According to PET-OMAD-S (machine-learned potential), MgScGaO4 (Imma) has a minimum optical phonon frequency ω_min at the Γ point (imaginary modes negative) of 148.2 cm⁻¹, a Tr(κL)/3 at 300 K of 25.37 W/m·K and a direction-averaged lattice contribution to the thermal conductivity at 300 K with every element isotopically pure of 25.64 W/m·K.

At the r²SCAN level, Si2N2O (Cmc21) shows a minimum optical phonon frequency ω_min at the Γ point (imaginary modes negative) of 184.9 cm⁻¹, a Tr(κL)/3 at 300 K of 92.40 W/m·K and a direction-averaged lattice contribution to the thermal conductivity at 300 K with every element isotopically pure of 94.00 W/m·K.

At the r²SCAN level, Al5N2As3 (R3m) (at the lattice parameters of Ga5N2As3) shows a minimum optical phonon frequency ω_min at the Γ point (imaginary modes negative) of 60.70 cm⁻¹.

At the r²SCAN level, K2Li2SnTe4 (Fmm2) (biaxial ε∥ = +2.4%, (001) plane) shows a minimum optical phonon frequency ω_min at the Γ point (imaginary modes negative) of 48.83 cm⁻¹, a one-third of the trace of the high-frequency dielectric tensor of 5.556 and a long-wavelength refractive index n∞ averaged over polarisation directions of 2.357.